First-principles data

Calculations on n-type conduction in åkermanite (MgCa2Si2O7) with HSE06 with spin–orbit coupling yield a Seebeck coefficient at 300 K (doping 1e+18 per cm³) of -399 μV/K, a Seebeck coefficient at 300 K (doping 1e+19 per cm³) of -209 μV/K and a Seebeck coefficient at 300 K (doping 1e+20 per cm³) of -67 μV/K.
With HSE06 with spin–orbit coupling, we obtain for n-type conduction in witherite (BaCO3) (Pnma) a Seebeck coefficient at 300 K (doping 1e+18 per cm³) of -481 μV/K, a Seebeck coefficient at 300 K (doping 1e+19 per cm³) of -285 μV/K, a Seebeck coefficient at 300 K (doping 1e+20 per cm³) of -113 μV/K and a Seebeck coefficient at 300 K (doping 1e+21 per cm³) of -30 μV/K.
Calculations on holes in Ba3Zn3(TeO6)(PO4)2 (P321) with HSE06 with spin–orbit coupling yield a Seebeck coefficient at 300 K (doping 1e+18 per cm³) of 708 μV/K, a Seebeck coefficient at 300 K (doping 1e+19 per cm³) of 510 μV/K, a Seebeck coefficient at 300 K (doping 1e+20 per cm³) of 312 μV/K and a Seebeck coefficient at 300 K (doping 1e+21 per cm³) of 119 μV/K.
With HSE06 with spin–orbit coupling, we obtain for electrons in GaNbO4 (I-4) a Seebeck coefficient at 300 K (doping 1e+18 per cm³) of -491 μV/K, a Seebeck coefficient at 300 K (doping 1e+19 per cm³) of -301 μV/K, a Seebeck coefficient at 300 K (doping 1e+20 per cm³) of -159 μV/K and a Seebeck coefficient at 300 K (doping 1e+21 per cm³) of -64 μV/K.
With HSE06 with spin–orbit coupling, we obtain for free holes in 3R-ZrCl2 a Seebeck coefficient at 300 K (doping 1e+18 per cm³) of 570 μV/K, a Seebeck coefficient at 300 K (doping 1e+19 per cm³) of 373 μV/K, a Seebeck coefficient at 300 K (doping 1e+20 per cm³) of 184 μV/K and a Seebeck coefficient at 300 K (doping 1e+21 per cm³) of 39 μV/K.
With HSE06 with spin–orbit coupling, we obtain for free holes in rhombohedral Ag3SeO3F3 (R3) a Seebeck coefficient at 300 K (doping 1e+18 per cm³) of 762 μV/K, a Seebeck coefficient at 300 K (doping 1e+19 per cm³) of 563 μV/K, a Seebeck coefficient at 300 K (doping 1e+20 per cm³) of 366 μV/K and a Seebeck coefficient at 300 K (doping 1e+21 per cm³) of 175 μV/K.
Calculations on free holes in rhombohedral Mo2BaRb2O8 (R-3m) with r2SCAN with spin–orbit coupling (remark: The holes are so heavy that they may hop rather than move in bands, which the calculation assumes) yield a Seebeck coefficient at 300 K (doping 1e+18 per cm³) of 741 μV/K, a Seebeck coefficient at 300 K (doping 1e+19 per cm³) of 543 μV/K, a Seebeck coefficient at 300 K (doping 1e+20 per cm³) of 347 μV/K and a Seebeck coefficient at 300 K (doping 1e+21 per cm³) of 170 μV/K.
With r2SCAN with spin–orbit coupling, we obtain for holes in KGaH2 (Cmcm) a Seebeck coefficient at 300 K (doping 1e+18 per cm³) of 636 μV/K, a Seebeck coefficient at 300 K (doping 1e+19 per cm³) of 437 μV/K, a Seebeck coefficient at 300 K (doping 1e+20 per cm³) of 239 μV/K and a Seebeck coefficient at 300 K (doping 1e+21 per cm³) of 38 μV/K.
Calculations on electrons in AuBS2 (C2/c) with HSE06 with spin–orbit coupling yield a Seebeck coefficient at 300 K (doping 1e+18 per cm³) of -654 μV/K, a Seebeck coefficient at 300 K (doping 1e+19 per cm³) of -456 μV/K, a Seebeck coefficient at 300 K (doping 1e+20 per cm³) of -262 μV/K and a Seebeck coefficient at 300 K (doping 1e+21 per cm³) of -88 μV/K.
Calculations on n-type conduction in tetragonal VBO4 (I-4) with r2SCAN with spin–orbit coupling (remark: The electrons are so heavy that they may hop rather than move in bands, which the calculation assumes) yield a Seebeck coefficient at 300 K (doping 1e+18 per cm³) of -756 μV/K, a Seebeck coefficient at 300 K (doping 1e+19 per cm³) of -559 μV/K, a Seebeck coefficient at 300 K (doping 1e+20 per cm³) of -367 μV/K and a Seebeck coefficient at 300 K (doping 1e+21 per cm³) of -204 μV/K.
Calculations on n-type conduction in monoclinic Rb2SiS3 (C2/m) with r2SCAN with spin–orbit coupling yield a Seebeck coefficient at 300 K (doping 1e+18 per cm³) of -511 μV/K, a Seebeck coefficient at 300 K (doping 1e+19 per cm³) of -315 μV/K, a Seebeck coefficient at 300 K (doping 1e+20 per cm³) of -136 μV/K and a Seebeck coefficient at 300 K (doping 1e+21 per cm³) of -34 μV/K.
With HSE06 with spin–orbit coupling, we obtain for electrons in BaCu2P4 (Fddd) a Seebeck coefficient at 300 K (doping 1e+18 per cm³) of -1 μV/K, a Seebeck coefficient at 300 K (doping 1e+19 per cm³) of -2 μV/K, a Seebeck coefficient at 300 K (doping 1e+20 per cm³) of -18 μV/K and a Seebeck coefficient at 300 K (doping 1e+21 per cm³) of -28 μV/K.
Calculations on free holes in monoclinic Nb13CuO33 (C2/m) with HSE06 with spin–orbit coupling (remark: The holes are so heavy that they may hop rather than move in bands, which the calculation assumes) yield a Seebeck coefficient at 300 K (doping 1e+18 per cm³) of 629 μV/K, a Seebeck coefficient at 300 K (doping 1e+19 per cm³) of 430 μV/K, a Seebeck coefficient at 300 K (doping 1e+20 per cm³) of 228 μV/K and a Seebeck coefficient at 300 K (doping 1e+21 per cm³) of 16 μV/K.
Calculations on n-type conduction in tetragonal BiBa4PO (I4mm) with r2SCAN with spin–orbit coupling (remark: The undoped crystal's own electrons and holes change the coefficient by 10 μV/K or more up to 10¹⁸ per cm³ at 600 K and up to 10¹⁹ at 900 K, and the second set's often at heavier doping and lower temperature too. Those values hang on the gap, and on giving electrons and holes the same relaxation time. r2SCAN usually makes a gap too narrow. HSE06 gives these bands a gap of 0.69 eV) yield a Seebeck coefficient at 300 K (doping 1e+18 per cm³) of -345 μV/K, a Seebeck coefficient at 300 K (doping 1e+19 per cm³) of -163 μV/K and a Seebeck coefficient at 300 K (doping 1e+20 per cm³) of -52 μV/K.
With HSE06 with spin–orbit coupling, we obtain for electrons in CuTaO3 (R-3) a Seebeck coefficient at 300 K (doping 1e+18 per cm³) of -758 μV/K, a Seebeck coefficient at 300 K (doping 1e+19 per cm³) of -559 μV/K, a Seebeck coefficient at 300 K (doping 1e+20 per cm³) of -362 μV/K and a Seebeck coefficient at 300 K (doping 1e+21 per cm³) of -169 μV/K.
With r2SCAN with spin–orbit coupling, we obtain for free holes in tetragonal Y2VO8As (I-4m2) a Seebeck coefficient at 300 K (doping 1e+18 per cm³) of 713 μV/K, a Seebeck coefficient at 300 K (doping 1e+19 per cm³) of 515 μV/K, a Seebeck coefficient at 300 K (doping 1e+20 per cm³) of 319 μV/K and a Seebeck coefficient at 300 K (doping 1e+21 per cm³) of 149 μV/K.
With HSE06 with spin–orbit coupling, we obtain for electrons in Bi2SeS2 (R-3m) a Seebeck coefficient at 300 K (doping 1e+18 per cm³) of -321 μV/K, a Seebeck coefficient at 300 K (doping 1e+19 per cm³) of -147 μV/K and a Seebeck coefficient at 300 K (doping 1e+20 per cm³) of -49 μV/K.
Calculations on free holes in orthorhombic ZrPbS3 (Pnma) with HSE06 with spin–orbit coupling yield a Seebeck coefficient at 300 K (doping 1e+18 per cm³) of 533 μV/K, a Seebeck coefficient at 300 K (doping 1e+19 per cm³) of 337 μV/K, a Seebeck coefficient at 300 K (doping 1e+20 per cm³) of 157 μV/K and a Seebeck coefficient at 300 K (doping 1e+21 per cm³) of 35 μV/K.
With r2SCAN with spin–orbit coupling, we obtain for holes in CuAlGeS4 (I-4) a Seebeck coefficient at 300 K (doping 1e+18 per cm³) of 783 μV/K, a Seebeck coefficient at 300 K (doping 1e+19 per cm³) of 585 μV/K, a Seebeck coefficient at 300 K (doping 1e+20 per cm³) of 387 μV/K and a Seebeck coefficient at 300 K (doping 1e+21 per cm³) of 192 μV/K.
With HSE06 with spin–orbit coupling, we obtain for electrons in SrCaGaGeN (P21/m) a Seebeck coefficient at 300 K (doping 1e+18 per cm³) of -559 μV/K, a Seebeck coefficient at 300 K (doping 1e+19 per cm³) of -362 μV/K, a Seebeck coefficient at 300 K (doping 1e+20 per cm³) of -170 μV/K and a Seebeck coefficient at 300 K (doping 1e+21 per cm³) of -42 μV/K.
Calculations on free holes in orthorhombic PdZrSi (Pnma) with r2SCAN with spin–orbit coupling (remark: The undoped crystal's own electrons and holes change the coefficient by 10 μV/K or more up to 10²¹ per cm³ at 300 K, up to 10²¹ at 600 K and up to 10²¹ at 900 K, and the second set's often at heavier doping and lower temperature too. Those values, of which some even have their sign reversed, hang on the overlap, and on giving electrons and holes the same relaxation time. HSE06 gives these bands no gap) yield a Seebeck coefficient at 300 K (doping 1e+18 per cm³) of -13 μV/K, a Seebeck coefficient at 300 K (doping 1e+19 per cm³) of -11 μV/K, a Seebeck coefficient at 300 K (doping 1e+20 per cm³) of 4 μV/K and a Seebeck coefficient at 300 K (doping 1e+21 per cm³) of 55 μV/K.
Calculations on n-type conduction in tetragonal AlGaCu2Te4 (I-42m) with r2SCAN with spin–orbit coupling (remark: The undoped crystal's own electrons and holes change the coefficient by 10 μV/K or more up to 10¹⁸ per cm³ at 600 K and up to 10¹⁹ at 900 K, and the second set's often at heavier doping and lower temperature too. Those values hang on the gap, and on giving electrons and holes the same relaxation time. r2SCAN usually makes a gap too narrow. HSE06 gives these bands a gap of 0.88 eV) yield a Seebeck coefficient at 300 K (doping 1e+18 per cm³) of -360 μV/K, a Seebeck coefficient at 300 K (doping 1e+19 per cm³) of -176 μV/K and a Seebeck coefficient at 300 K (doping 1e+20 per cm³) of -59 μV/K.
Calculations on n-type conduction in triclinic Nb3S5 (P1) with HSE06 with spin–orbit coupling yield a Seebeck coefficient at 300 K (doping 1e+18 per cm³) of 19 μV/K, a Seebeck coefficient at 300 K (doping 1e+19 per cm³) of 14 μV/K, a Seebeck coefficient at 300 K (doping 1e+20 per cm³) of -29 μV/K and a Seebeck coefficient at 300 K (doping 1e+21 per cm³) of -34 μV/K.
With r2SCAN with spin–orbit coupling, we obtain for holes in K2CuAs (Cmcm) (remark: The undoped crystal's own electrons and holes change the coefficient by 10 μV/K or more up to 10¹⁸ per cm³ at 900 K, and the second set's often at heavier doping and lower temperature too. Those values hang on the gap, and on giving electrons and holes the same relaxation time. r2SCAN usually makes a gap too narrow. HSE06 gives these bands a gap of 1.87 eV) a Seebeck coefficient at 300 K (doping 1e+18 per cm³) of 636 μV/K, a Seebeck coefficient at 300 K (doping 1e+19 per cm³) of 440 μV/K, a Seebeck coefficient at 300 K (doping 1e+20 per cm³) of 256 μV/K and a Seebeck coefficient at 300 K (doping 1e+21 per cm³) of 119 μV/K.
With r2SCAN with spin–orbit coupling, we obtain for n-type conduction in tetragonal MgTb2Ge2 (P4/mbm) (remark: The undoped crystal's own electrons and holes change the coefficient by 10 μV/K or more up to 10²¹ per cm³ at 300 K, up to 10²¹ at 600 K and up to 10²¹ at 900 K, and the second set's often at heavier doping and lower temperature too. Those values, of which some even have their sign reversed, hang on the overlap, and on giving electrons and holes the same relaxation time. r2SCAN can close a real gap. In the DFT code and without spin-orbit coupling, HSE06 gives these bands no gap) a Seebeck coefficient at 300 K (doping 1e+18 per cm³) of 3 μV/K, a Seebeck coefficient at 300 K (doping 1e+19 per cm³) of 3 μV/K, a Seebeck coefficient at 300 K (doping 1e+20 per cm³) of 3 μV/K and a Seebeck coefficient at 300 K (doping 1e+21 per cm³) of 2 μV/K.
With HSE06 with spin–orbit coupling, we obtain for free holes in tetragonal Zr3GeO8 (I-42m) a Seebeck coefficient at 300 K (doping 1e+18 per cm³) of 681 μV/K, a Seebeck coefficient at 300 K (doping 1e+19 per cm³) of 483 μV/K, a Seebeck coefficient at 300 K (doping 1e+20 per cm³) of 293 μV/K and a Seebeck coefficient at 300 K (doping 1e+21 per cm³) of 148 μV/K.
With HSE06 with spin–orbit coupling, we obtain for n-type conduction in triclinic WSrON2 (P1) a Seebeck coefficient at 300 K (doping 1e+18 per cm³) of -519 μV/K, a Seebeck coefficient at 300 K (doping 1e+19 per cm³) of -323 μV/K, a Seebeck coefficient at 300 K (doping 1e+20 per cm³) of -145 μV/K and a Seebeck coefficient at 300 K (doping 1e+21 per cm³) of -28 μV/K.
Calculations on free holes in clinopyroxene MgCaGe2O6 with r2SCAN with spin–orbit coupling yield a Seebeck coefficient at 300 K (doping 1e+18 per cm³) of 679 μV/K, a Seebeck coefficient at 300 K (doping 1e+19 per cm³) of 481 μV/K, a Seebeck coefficient at 300 K (doping 1e+20 per cm³) of 287 μV/K and a Seebeck coefficient at 300 K (doping 1e+21 per cm³) of 118 μV/K.
Calculations on n-type conduction in tetragonal BiLaOS2 with HSE06 with spin–orbit coupling yield a Seebeck coefficient at 300 K (doping 1e+18 per cm³) of -478 μV/K, a Seebeck coefficient at 300 K (doping 1e+19 per cm³) of -280 μV/K and a Seebeck coefficient at 300 K (doping 1e+20 per cm³) of -94 μV/K.
With r2SCAN with spin–orbit coupling, we obtain for electrons in Cs3BAs2 (C2/c) a Seebeck coefficient at 300 K (doping 1e+18 per cm³) of -521 μV/K, a Seebeck coefficient at 300 K (doping 1e+19 per cm³) of -325 μV/K, a Seebeck coefficient at 300 K (doping 1e+20 per cm³) of -152 μV/K and a Seebeck coefficient at 300 K (doping 1e+21 per cm³) of -43 μV/K.
With HSE06 with spin–orbit coupling, we obtain for holes in W3MoSe6S2 (P3m1) a Seebeck coefficient at 300 K (doping 1e+18 per cm³) of 469 μV/K, a Seebeck coefficient at 300 K (doping 1e+19 per cm³) of 272 μV/K, a Seebeck coefficient at 300 K (doping 1e+20 per cm³) of 101 μV/K and a Seebeck coefficient at 300 K (doping 1e+21 per cm³) of 26 μV/K.
With HSE06 with spin–orbit coupling, we obtain for n-type conduction in rhombohedral GeAs2Se4 (R-3m) a Seebeck coefficient at 300 K (doping 1e+18 per cm³) of -359 μV/K, a Seebeck coefficient at 300 K (doping 1e+19 per cm³) of -200 μV/K, a Seebeck coefficient at 300 K (doping 1e+20 per cm³) of -87 μV/K and a Seebeck coefficient at 300 K (doping 1e+21 per cm³) of -53 μV/K.